First-principles data

Crystal & Symmetry & Theory & Result \\
\hline
Lu2S3 & Fddd & LDA & cell volume 1795 Å³; number of atoms in the cell 80 \\
Pd3CuAg2O6 & P2/m & SevenNet-0 (machine-learned potential) & cell volume 161.8 Å³; number of formula units Z 1 \\
In2HfF11 & Ibam & r²SCAN & cell volume (56 atoms) 783.4 Å³; volume per atom 13.99 Å³ \\
Hf3ZrSe8 & P-4m2 & GGA-PBE & cell volume 287.8 Å³; number of formula units Z 1 \\
La2Pd6GeB & R-3m & r²SCAN & cell volume (hexagonal axes) 552.9 Å³; number of atoms in the cell 30 \\
InAl3PBi3 & Pmm2 & PET-OMAD-S (machine-learned potential) & cell volume 237.1 Å³; number of atoms in the cell 8 \\
Co4Si & R-3m & r²SCAN & cell volume (hexagonal axes, 15 atoms) 161.1 Å³ \\
Y3MnAl3Sn2 & P-62m & GGA-PBEsol & cell volume 190.0 Å³; number of atoms in the cell 9 \\